DFT results

t-HfO2 by PW91 -> unit cell volume (Z = 2) 67.81 Å³, volume per atom 11.30 Å³
TaNbC2 [P4/mmm, no. 123] by optB88-vdW -> unit cell volume 45.21 Å³, number of formula units Z 1, volume per atom 11.30 Å³
Ag2Te3S [Cc] by HSE06 -> unit cell volume 725.8 Å³, number of atoms in the cell 24
LiCoAs [P4/nmm] by r2SCAN -> unit cell volume 85.98 Å³, number of formula units Z 2
Au4C3 [R-3m] by PBEsol -> unit cell volume (hexagonal axes, Z = 3) 296.1 Å³
HfNb2N3 [I4/mmm, no. 139] by PW91 -> unit cell volume (12 atoms) 135.5 Å³
Zr3Cu4Pb2 [P-62m, no. 189] by SevenNet-0 (machine-learned potential) -> unit cell volume 166.8 Å³, number of atoms in the cell 9, volume per atom 18.53 Å³
NiInHfS3 [P-1, no. 2] by r2SCAN -> unit cell volume 494.9 Å³, number of atoms in the cell 24, volume per atom 20.62 Å³
LiScO2 [Pnma] by SevenNet-0 (machine-learned potential) -> unit cell volume 192.4 Å³, number of atoms in the cell 16
MgScNiCu [F-43m, no. 216] by PBEsol -> unit cell volume 240.7 Å³, number of atoms in the cell 16
In4N2PAs [Pmm2, no. 25] by PBEsol -> unit cell volume 163.9 Å³, number of formula units Z 1
Nb2TaTiSi2 [Immm, no. 71] by PBEsol -> unit cell volume (12 atoms) 190.1 Å³
Y3Ge5 [Fdd2, no. 43] by r2SCAN -> unit cell volume 1377 Å³, number of formula units Z 8
NaCl-type LuBi by PBEsol -> unit cell volume (Z = 4) 230.8 Å³, volume per atom 28.85 Å³
CuZn4O5 [R3m] by MACE-MPA-0 (machine-learned potential) -> unit cell volume (hexagonal axes) 369.7 Å³, number of formula units Z 3
GeBi2S4 [I-4m2] by PBEsol -> unit cell volume 334.9 Å³, number of formula units Z 2
Ru2Be [I4/mmm, no. 139] by r2SCAN -> unit cell volume 69.54 Å³, number of atoms in the cell 6
TaIrCuNi3 [R3m, no. 160] by MS-PBEl -> unit cell volume (hexagonal axes, Z = 3) 215.8 Å³
LiCa2In [Fm-3m, no. 225] by PBE -> unit cell volume (16 atoms) 462.6 Å³
NiP [Pbca, no. 61] by r2SCAN -> unit cell volume 200.0 Å³, number of atoms in the cell 16, volume per atom 12.50 Å³
InAl4NAs4 [Imm2] by HSE06 -> unit cell volume 409.7 Å³, number of atoms in the cell 20
In3GaAlN5 [R3m, no. 160] by PBEsol -> unit cell volume (hexagonal axes) 408.4 Å³, number of atoms in the cell 30
W2Ru [Cmcm] by PBEsol -> unit cell volume 180.3 Å³, number of atoms in the cell 12
Nb2C [P-3m1] by PBEsol -> unit cell volume 41.37 Å³, number of formula units Z 1
GdHg2 [P6/mmm, no. 191] by r2SCAN -> unit cell volume (3 atoms) 72.39 Å³
Sc6Co2In [Immm] by r2SCAN -> unit cell volume 731.9 Å³, number of atoms in the cell 36
HgZnSTe [I212121, no. 24] by LDA -> unit cell volume 410.3 Å³, number of formula units Z 4
W4CuAgAl6 [C2/m, no. 12] by MACE-MPA-0 (machine-learned potential) -> unit cell volume 354.8 Å³, number of formula units Z 2
NiAl2 [P-3m1, no. 164] by PBE -> unit cell volume (Z = 1) 41.54 Å³, volume per atom 13.85 Å³
LaAu2GaSi [P4/nmm, no. 129] by PBEsol -> unit cell volume (Z = 2) 196.7 Å³, volume per atom 19.67 Å³
rutile VO2 [P42/mnm, no. 136] by CHGNet 0.3.0 (machine-learned potential) (remark: doubtful: it relaxed to a cell whose proportions differ from the given one's by over 8%) -> unit cell volume (Z = 2) 61.80 Å³, volume per atom 10.30 Å³
C9H9NO2 [P-1, no. 2] by r2SCAN+D3(BJ) -> unit cell volume (Z = 2) 367.8 Å³